{"compound": "amorphous P15Ge5Te47S33", "method": "r2SCAN+rVV10", "remark": "a learned potential made the glass; the alloy has partly unmixed", "vibrational entropy at 300 K [k_B per atom]": 4.79, "energy of zero-point motion [meV atom⁻¹]": 32.2}
{"compound": "amorphous Sn54In46 oxide", "method": "r2SCAN+rVV10", "remark": "a learned potential made the glass", "vibrational entropy at 300 K [k_B per atom]": 2.50, "energy of zero-point motion [meV atom⁻¹]": 65.3}
{"compound": "a-Hf-Zr-O (cation ratio Hf:Zr = 95:5)", "method": "r2SCAN+rVV10", "remark": "a learned potential made the glass", "vibrational entropy at 300 K [k_B per atom]": 2.44, "energy of zero-point motion [meV atom⁻¹]": 67.6}
{"compound": "an amorphous solid of 30.0% Li2O, 70.0% GeO2 by moles", "method": "r2SCAN+rVV10", "remark": "a learned potential made the glass", "vibrational entropy at 300 K [k_B per atom]": 2.16, "energy of zero-point motion [meV atom⁻¹]": 76.7}
{"compound": "a-Zr0.62N0.38", "method": "DFT-r2SCAN", "remark": "a learned potential made the glass; some cells are partly ordered", "vibrational entropy at 300 K [k_B per atom]": 2.99, "energy of zero-point motion [meV atom⁻¹]": 51.0}
{"compound": "amorphous indium zinc tin oxide (Zn/(In+Zn+Sn) = 0.13, Sn/(In+Zn+Sn) = 0.09)", "method": "r2SCAN+rVV10", "remark": "a learned potential made the glass", "vibrational entropy at 300 K [k_B per atom]": 2.68, "energy of zero-point motion [meV atom⁻¹]": 60.1}
{"compound": "amorphous lanthanum magnesium oxynitride (La0.75Mg0.25O1.123N0.168)", "method": "r2SCAN+rVV10", "remark": "a learned potential made the glass", "vibrational entropy at 300 K [k_B per atom]": 3.03, "energy of zero-point motion [meV atom⁻¹]": 51.7}
{"compound": "amorphous Ga60Sn40 oxide", "method": "r2SCAN+rVV10", "remark": "a learned potential made the glass", "vibrational entropy at 300 K [k_B per atom]": 2.31, "energy of zero-point motion [meV atom⁻¹]": 70.4}
{"compound": "amorphous indium tin zirconium oxide (In0.47Sn0.3Zr0.23O1.765)", "method": "r2SCAN+rVV10", "remark": "a learned potential made the glass", "vibrational entropy at 300 K [k_B per atom]": 2.50, "energy of zero-point motion [meV atom⁻¹]": 64.6}
{"compound": "amorphous Ni50W30B20", "method": "DFT-r2SCAN", "remark": "a learned potential made the glass", "vibrational entropy at 300 K [k_B per atom]": 3.37, "energy of zero-point motion [meV atom⁻¹]": 45.3}
{"compound": "a-Hf0.71Zr0.11Lu0.1Al0.08O1.91", "method": "r2SCAN+rVV10", "remark": "a learned potential made the glass", "vibrational entropy at 300 K [k_B per atom]": 2.44, "energy of zero-point motion [meV atom⁻¹]": 68.0}
{"compound": "amorphous molybdenum-silicon (50 at.% Mo and 50 at.% Si)", "method": "DFT-r2SCAN", "remark": "a learned potential made the glass", "vibrational entropy at 300 K [k_B per atom]": 3.10, "energy of zero-point motion [meV atom⁻¹]": 45.5}
{"compound": "amorphous Al20.9Si16.4O59.5N3.1", "method": "r2SCAN+rVV10", "remark": "a learned potential made the glass", "vibrational entropy at 300 K [k_B per atom]": 1.61, "energy of zero-point motion [meV atom⁻¹]": 97.8}
{"compound": "amorphous Fe0.638P0.15V0.112C0.1 alloy", "method": "DFT-r2SCAN", "remark": "a learned potential made the glass", "vibrational entropy at 300 K [k_B per atom]": 3.18, "energy of zero-point motion [meV atom⁻¹]": 45.6}
{"compound": "a-Hf0.58Nb0.2Y0.12La0.1O1.99", "method": "r2SCAN+rVV10", "remark": "a learned potential made the glass", "vibrational entropy at 300 K [k_B per atom]": 2.50, "energy of zero-point motion [meV atom⁻¹]": 66.3}
{"compound": "a-Ga0.51Ge0.29W0.2O1.94", "method": "r2SCAN+rVV10", "remark": "a learned potential made the glass; the cells have voids", "vibrational entropy at 300 K [k_B per atom]": 2.44, "energy of zero-point motion [meV atom⁻¹]": 74.8}
{"compound": "amorphous Al81Ta7Hf6La6 oxide", "method": "r2SCAN+rVV10", "remark": "a learned potential made the glass", "vibrational entropy at 300 K [k_B per atom]": 1.79, "energy of zero-point motion [meV atom⁻¹]": 85.6}
{"compound": "amorphous silicon-nitrogen (64 at.% Si and 36 at.% N, mass density 2.818 g cm⁻³)", "method": "r2SCAN+rVV10", "remark": "a learned potential made the glass", "vibrational entropy at 300 K [k_B per atom]": 1.65, "energy of zero-point motion [meV atom⁻¹]": 90.7}
{"compound": "a-Ga0.61In0.15Zn0.13Si0.11O1.49", "method": "r2SCAN+rVV10", "remark": "a learned potential made the glass", "vibrational entropy at 300 K [k_B per atom]": 2.36, "energy of zero-point motion [meV atom⁻¹]": 72.6}
{"compound": "a-Se0.55Te0.32Ga0.13", "method": "r2SCAN+rVV10", "remark": "a learned potential made the glass", "vibrational entropy at 300 K [k_B per atom]": 5.38, "energy of zero-point motion [meV atom⁻¹]": 22.8}
{"compound": "amorphous W0.68Ti0.17Al0.15 alloy", "method": "DFT-r2SCAN", "remark": "a learned potential made the glass; some cells are partly ordered", "vibrational entropy at 300 K [k_B per atom]": 4.08, "energy of zero-point motion [meV atom⁻¹]": 32.5}
{"compound": "a-Se0.76Ge0.19Sn0.05", "method": "r2SCAN+rVV10", "remark": "a learned potential made the glass", "vibrational entropy at 300 K [k_B per atom]": 4.98, "energy of zero-point motion [meV atom⁻¹]": 27.2}
{"compound": "a-Sn0.75Zr0.11In0.09Zn0.05O1.9", "method": "r2SCAN+rVV10", "remark": "a learned potential made the glass", "vibrational entropy at 300 K [k_B per atom]": 2.37, "energy of zero-point motion [meV atom⁻¹]": 67.9}
{"compound": "a-Ge0.49Se0.22Te0.22Sb0.07", "method": "r2SCAN+rVV10", "remark": "a learned potential made the glass", "vibrational entropy at 300 K [k_B per atom]": 5.08, "energy of zero-point motion [meV atom⁻¹]": 24.3}